Task: estimate the HSE06 result for Al2GaB2P5 [Cm].
Answer: conventional cell volume (Z = 2) 330.5 Å³

Q: What does r2SCAN+rVV10 give for Y4AsTe3 [Cmmm]?
A: The cell volume (Z = 2) is 446.7 Å³.

Q: What does r2SCAN give for Mo3N2 [R-3m]?
A: The conventional cell volume (hexagonal axes) is 168.1 Å³ and the number of atoms in the cell is 15.

Q: What does PBEsol give for Pb2BiNbO6 [P4/mmm]?
A: The conventional cell volume is 149.9 Å³, the number of formula units Z is 1 and the volume per atom is 14.99 Å³.

Task: estimate the PBE result for Zr5Pd2Au8Zn5 [I4/mmm].
Answer: unit cell volume (40 atoms) 715.6 Å³

Q: What does r2SCAN give for Mg3Rh2Cu [Cmmm]?
A: The volume of the unit cell (12 atoms) is 177.4 Å³ and the volume per atom is 14.78 Å³.

Q: What does PBE give for LiAg2Al [Fm-3m]?
A: The volume of the conventional unit cell (Z = 4) is 255.0 Å³.

Task: estimate the PET-OMat-S (machine-learned potential) result for TiNbRu2Co2 [Imm2].
Answer: volume of the unit cell (12 atoms) 167.9 Å³

Task: estimate the vdW-DF result for BaPbZr2O6 [Pmm2].
Answer: volume of the unit cell (Z = 1) 155.8 Å³

Q: What does MACE-MPA-0 (machine-learned potential) give for In4Al2B2Sb5As3 [Imm2]?
A: The cell volume (32 atoms) is 875.9 Å³.

Q: What does HISS give for InGa2 [C2/m]?
A: The cell volume (6 atoms) is 125.3 Å³.

Task: estimate the r2SCAN result for AuGaSTe [I2_12_12_1].
Answer: unit cell volume (Z = 4) 407.3 Å³